LuGa2 (Imma) | DFT (r2SCAN) | calculated bandgap 0.0 eV
CaPt2ZnAl (I-4m2) | DFT (r2SCAN) | unscreened Drude ħω_p 5.95 eV | lowest plasmon energy 11.82 eV | quasi-static Q_LSPR (−ε1/ε2) at 633 nm 0.48 | solar energy absorption of an opaque layer 34 % | daylight transmittance of a 10 nm film 34 % | spectral width of the indefinite-permittivity range 0.00 eV
SrLa3Rh4O12 (Pm) | DFT (r2SCAN) | occupation n_5d per La atom 1.1 | band center ε_5d − EF of occupied La states -4.12 eV | occupation n_4f per La atom 0.2 | band center ε_4f − EF of occupied La states -2.87 eV | occupation n_4d per Rh atom 7.2 | band center ε_4d − EF of occupied Rh states -2.81 eV
Y2Pd4AlSn3 (P-4m2) | DFT (r2SCAN) | real dielectric function ε1(633 nm) -4.5 | dielectric loss factor ε″ at 633 nm wavelength 10
rock-salt RbH (Fm-3m) | PET-OMAD-S (machine-learned potential) | GH 9.05 GPa | VRH Young's modulus 22.69 GPa | second-order elastic constant C11 30.86 GPa | second-order elastic constant C12 7.51 GPa | second-order elastic constant C44 7.63 GPa | highest Γ-point phonon frequency of the simulation cell 697.1 1/cm
TaW7 (C2/m), under uniaxial strain of +0.8% in the [100] direction | DFT (r2SCAN) | lattice constant a 5.554 Å | b 8.983 Å | cell length c 5.265 Å | calculated density 18.85 g/cm³ | mean NN distance 2.745 Å | minimum first-shell distance around W 2.742 Å
V6SnSb (Pm-3) | DFT (r2SCAN) | unscreened Drude ħω_p 2.95 eV | lowest plasmon energy 19.60 eV | quasi-static Q_LSPR (−ε1/ε2) at 633 nm 0.10 | solar energy absorption of an opaque layer 38 % | daylight transmittance of a 10 nm film 15 % | mean imaginary part of the interband dielectric function from 800 to 2500 nm 44
Y2MgFe (P4/mmm) | DFT (r2SCAN) | volume magnetization μ0M 0.22 T
BeZnGa4SnGeP8(120) surface (Pmn21) | DFT (r2SCAN) | surface ionization potential (IP) 5.5 eV
LiLa2IrO6(011) surface (P21/c), terminated by O over La, from the bulk band edges | hybrid DFT (HSE06) | surface electron affinity 3.3 eV
Ba3Se2S (C2/c), at 600 K | r²SCAN+rVV10 | lattice component of thermal conductivity (κl) 2.4 W m-1 K-1 | κL (isotopically pure) 2.4 W m-1 K-1 | phonon thermal conductivity for a grain size of 100 nm 1.7 W m-1 K-1 | thermal diffusivity α (lattice only) 2.0 mm²/s | volumetric heat capacity at constant volume 1.18 MJ/(m³ K) | specific-heat-weighted anharmonic phonon linewidth in percent of frequency 4.0
CrP4O12 (C2/c) | r²SCAN+U | Curie transition temperature 30 K | T_ord (mean field) 53 K | Curie-Weiss temperature θCW 53 K | spin wave (SW) bandwidth WSW 22 meV | spin-wave stiffness constant D 51 meV Å² | magnetic exchange stiffness (Aex) 0.19 pJ/m
La2Rh (R-3m), biaxial ε∥ = -1.6%, (0001) plane | hybrid DFT (HSE06) (remark: without LO-TO splitting) | highest optical phonon frequency at Γ 129 1/cm
Ru3ZnAl4 (P4/mmm) | DFT (r2SCAN) | single-crystal elastic constant C11 351 GPa | single-crystal elastic constant C12 90.7 GPa | single-crystal elastic constant C13 123 GPa | single-crystal elastic constant C33 283 GPa | single-crystal elastic constant C44 116 GPa | single-crystal elastic constant C66 83.1 GPa
KNaSO4 (P3m1), holes | r²SCAN + SOC (remark: The holes are so heavy that they may hop rather than move in bands, which the calculation assumes) | Seebeck coefficient S at T = 600 K and doping concentration 1e+18 cm⁻³ 862 μV K⁻¹ | Seebeck coefficient S at T = 600 K and doping concentration 1e+19 cm⁻³ 664 μV K⁻¹ | Seebeck coefficient S at T = 600 K and doping concentration 1e+20 cm⁻³ 465 μV K⁻¹ | Seebeck coefficient S at T = 600 K and doping concentration 1e+21 cm⁻³ 266 μV K⁻¹
C17H16N2 (P-1), Si substituting for N, Wyckoff position 2i (0.17, 0.87, 0.19) | r²SCAN+rVV10 with HSE06 band edges | no-phonon line energy for hole trapping by the defect in charge state -1 2.35 eV | E_rel (h⁺ capture at q = -1) 0.22 eV | mean phonon energy of the q → q + 1 hole-capture transition with q = -1 88 meV | classical barrier height Eb for nonradiative h⁺ capture at q = -1 5.25 eV | luminescence band maximum for radiative capture of a hole by the defect with charge -1 2.13 eV | luminescence band width at 300 K for capture of a hole by the defect with charge -1 0.34 eV
BiFeIn2O6 (R3) | hybrid DFT (HSE06) | largest unsigned sphere-projected magnetic moment among iron sites 4.05 Bohr magnetons | largest unsigned sphere-projected magnetic moment among oxygen sites 0.10 Bohr magnetons
Nb2Ni3Se8 (Pbam), temperature: 300, bands: hse06, carriers: electrons, doping: 19 | phonons at Γ and the response to a field (r²SCAN) | εs (AMSET input) 18.1 | effective polar optical phonon energy ħω_po 20 meV
BiTa3O9 (P21/m), O monovacancy, crystallographic site 2e at (0.09, 0.25, 0.98), synthesis conditions most favoring the defect | r²SCAN with HSE06 band edges (remark: further charges may be stable; By its imaginary polar vibration the perfect crystal would distort at 0 K, and these numbers are for the undistorted form) | defect formation energy of the +2 charge state for EF at the valence band edge -4.42 eV
YSc2Ti3Pt3 (Amm2) | rev-vdW-DF2 (remark: doubtful: it includes the strain energy of another functional's geometry) | formation energy per atom -0.9 eV per atom
Sc(NH3)2Br3 (P-1) | r²SCAN+rVV10 | electron density-of-states effective mass 5.1 m_0 | CB effective density of states at 300 K 2.9e+20 cm^-3 | ΔE to next CB 0.00 eV | hole effective mass mh* 5.3 m_0 | mh* (DOS) 8.8 m_0 | effective density of states in the valence band at 300 K 6.5e+20 cm^-3
Mg3Rh (P63/mmc) | DFT (r2SCAN) | occupation n_4d per Rh atom 9.1 | band center ε_4d − EF of occupied Rh states -2.11 eV
quartz (SiO2) (P3221), S substituting for O next to an O monovacancy | PBE0 | association energy for S(O)⁰ + V(O)⁰ ⇌ (S(O)-V(O))⁰ (isolated defects minus complex) 0.43 eV | association energy for S(O)⁰ + V(O)⁻¹ ⇌ (S(O)-V(O))⁻¹ (isolated defects minus complex) 0.63 eV
LiZnP(110) on top of AlInP2(100) [zincblende (110)] | r²SCAN+rVV10 | ideal work of separation 1.83 J m-2 | minimum distance across the interface d_min 2.39 Å | interfacial dipole shift -0.949 eV
CaYPd2Ga2 (P-3m1) | DFT (r2SCAN) | single-crystal elastic constant C11 133 GPa | single-crystal elastic constant C12 89.2 GPa | single-crystal elastic constant C13 51.3 GPa | single-crystal elastic constant C33 70.2 GPa | single-crystal elastic constant C44 29.3 GPa | single-crystal elastic constant C14 1.3 GPa
Cr2Al (I4/mmm) | DFT (r2SCAN) | formation energy per atom -0.2 eV per atom; vs observed: formation enthalpy -32.7 kJ/mol, or -0.113 eV/atom (C11)
Ag8Ge (I4/mmm) | vdW-DF-cx | formation energy per atom 0.0 eV per atom
V4O3F9 (P1) | r²SCAN+U | mean Bader charge on vanadium atoms 2.27 e | mean Bader charge on oxygen atoms -0.90 e | mean Bader charge on fluorine atoms -0.71 e
Cs4As2O5 (Cm) | r²SCAN+rVV10 | electron effective mass at 5° from [101] 0.40 m_0 | effective mass of electrons along the crystallographic b axis 1.5 m_0 | electron effective mass at 11° from [10−1] 1.6 m_0
Y5Mg2Ni2 (Cmce) | DFT (r2SCAN) | D(EF) 0.78 per eV per atom
SrCuAs (P63/mmc) | DFT (r2SCAN) | size of the Cu NMR quadrupolar coupling CQ 57.5 MHz | highest pure quadrupole resonance frequency of copper 28.8 MHz | EFG Vzz (As) -4.30 ×10²¹ V/m² | As-site field-gradient asymmetry parameter 0.00 | size of the As NMR quadrupolar coupling CQ 32.3 MHz | highest pure quadrupole resonance frequency of arsenic 16.2 MHz
Ru2Pt3 (R-3m), biaxial ε∥ = +2.4%, (0001) plane | PET-OMat-S (machine-learned potential) (remark: without LO-TO splitting) | highest optical phonon frequency at Γ 241 1/cm